Computed values

r2SCAN + spin-orbit coupling predicts that mobile holes (h⁺) in KSbP₂O₈ [R3̄] has a maximum PF/τ at 300 K of 17 ×10¹⁰ W/(m K² s), a maximum PF/τ at 600 K of 22 ×10¹⁰ W/(m K² s) and a maximum PF/τ at 900 K of 20 ×10¹⁰ W/(m K² s).
HSE06 + spin-orbit coupling gives mobile holes (h⁺) in PtBa₈Si₂O₁₄ [C2/m] (remark: The holes are so heavy that they may hop rather than move in bands, which the calculation assumes) a maximum PF/τ at 300 K of 0.45 ×10¹⁰ W/(m K² s), a maximum PF/τ at 600 K of 0.24 ×10¹⁰ W/(m K² s) and a maximum PF/τ at 900 K of 0.21 ×10¹⁰ W/(m K² s).
r2SCAN + spin-orbit coupling predicts that electrons in Cu2ZnGeSe4 [I-4] (remark: The undoped crystal's own electrons and holes change the coefficient by 10 μV/K or more up to 10¹⁸ per cm³ at 600 K and up to 10¹⁹ at 900 K, and the second set's often at heavier doping and lower temperature too. Those values hang on the gap, and on giving electrons and holes the same relaxation time. r2SCAN usually makes a gap too narrow. HSE06 gives these bands a gap of 0.99 eV) has a maximum power factor divided by relaxation time at 300 K with a Seebeck coefficient magnitude of at least 100 μV/K of 1.0 ×10¹⁰ W/(m K² s).
HSE06 + spin-orbit coupling predicts that mobile electrons in AuSr₂P [P2₁/m] has a maximum power factor divided by relaxation time at 600 K with a Seebeck coefficient magnitude of at least 100 μV/K of 21 ×10¹⁰ W/(m K² s).
HSE06 + spin-orbit coupling predicts that mobile holes (h⁺) in SnO₅S [C2/c] (remark: The holes are so heavy that they may hop rather than move in bands, which the calculation assumes) has a maximum PF/τ at 300 K of 14 ×10¹⁰ W/(m K² s), a maximum PF/τ at 600 K of 14 ×10¹⁰ W/(m K² s) and a maximum PF/τ at 900 K of 14 ×10¹⁰ W/(m K² s).
HSE06 + spin-orbit coupling predicts that holes in BiS2 [P21] has a maximum PF/τ at 300 K of 20 ×10¹⁰ W/(m K² s), a maximum PF/τ at 600 K of 38 ×10¹⁰ W/(m K² s) and a maximum PF/τ at 900 K of 44 ×10¹⁰ W/(m K² s).
HSE06 + spin-orbit coupling predicts that mobile holes (h⁺) in TiSe₅ [Cmcm] has a maximum PF/τ at 300 K of 9.9 ×10¹⁰ W/(m K² s), a maximum PF/τ at 600 K of 16 ×10¹⁰ W/(m K² s) and a maximum PF/τ at 900 K of 24 ×10¹⁰ W/(m K² s).
HSE06 + spin-orbit coupling predicts that mobile electrons in CdHgTe₂ [P4̄m2] has a maximum PF/τ at 300 K of 0.77 ×10¹⁰ W/(m K² s), a maximum PF/τ at 600 K of 2.2 ×10¹⁰ W/(m K² s) and a maximum PF/τ at 900 K of 4.1 ×10¹⁰ W/(m K² s).
r2SCAN + spin-orbit coupling predicts that electrons in Ag6CrSiO8 [I41/amd] (remark: The undoped crystal's own electrons and holes change the coefficient by 10 μV/K or more up to 10²⁰ per cm³ at 300 K, up to 10²⁰ at 600 K and up to 10²⁰ at 900 K, and the second set's often at heavier doping and lower temperature too. Those values hang on the gap, and on giving electrons and holes the same relaxation time. r2SCAN can close a real gap. HSE06 gives these bands a gap of 0.68 eV) has a maximum PF/τ at 300 K of 2.4 ×10¹⁰ W/(m K² s), a maximum PF/τ at 600 K of 7.5 ×10¹⁰ W/(m K² s) and a maximum PF/τ at 900 K of 13 ×10¹⁰ W/(m K² s).
HSE06 + spin-orbit coupling gives electrons in SiO2 [P6222] a maximum PF/τ at 300 K of 3.0 ×10¹⁰ W/(m K² s), a maximum PF/τ at 600 K of 8.5 ×10¹⁰ W/(m K² s) and a maximum PF/τ at 900 K of 15 ×10¹⁰ W/(m K² s).
HSE06 + spin-orbit coupling predicts that mobile holes (h⁺) in SnCaTeO₆ [P312] (remark: The holes are so heavy that they may hop rather than move in bands, which the calculation assumes) has a maximum PF/τ at 300 K of 13 ×10¹⁰ W/(m K² s), a maximum PF/τ at 600 K of 18 ×10¹⁰ W/(m K² s) and a maximum PF/τ at 900 K of 18 ×10¹⁰ W/(m K² s).
HSE06 + spin-orbit coupling predicts that mobile electrons in BeZnS₂ [P4̄m2] has a maximum PF/τ at 300 K of 9.1 ×10¹⁰ W/(m K² s), a maximum PF/τ at 600 K of 27 ×10¹⁰ W/(m K² s) and a maximum PF/τ at 900 K of 49 ×10¹⁰ W/(m K² s).
r2SCAN + spin-orbit coupling predicts that mobile holes (h⁺) in ZrHf₇O₁₆ [P1] has a maximum PF/τ at 300 K of 14 ×10¹⁰ W/(m K² s), a maximum PF/τ at 600 K of 29 ×10¹⁰ W/(m K² s) and a maximum PF/τ at 900 K of 34 ×10¹⁰ W/(m K² s).
r2SCAN + spin-orbit coupling predicts that mobile electrons in stannous fluoroborate [C2/m] has a maximum PF/τ at 300 K of 4.6 ×10¹⁰ W/(m K² s), a maximum PF/τ at 600 K of 11 ×10¹⁰ W/(m K² s) and a maximum PF/τ at 900 K of 15 ×10¹⁰ W/(m K² s).
r2SCAN + spin-orbit coupling gives electrons in K2SO3 [P-3m1] a maximum PF/τ at 300 K of 14 ×10¹⁰ W/(m K² s), a maximum PF/τ at 600 K of 24 ×10¹⁰ W/(m K² s) and a maximum PF/τ at 900 K of 26 ×10¹⁰ W/(m K² s).
r2SCAN + spin-orbit coupling predicts that mobile electrons in silver trifluoromethanesulfonate [R3̄] has a maximum PF/τ at 300 K of 5.3 ×10¹⁰ W/(m K² s), a maximum PF/τ at 600 K of 10 ×10¹⁰ W/(m K² s) and a maximum PF/τ at 900 K of 15 ×10¹⁰ W/(m K² s).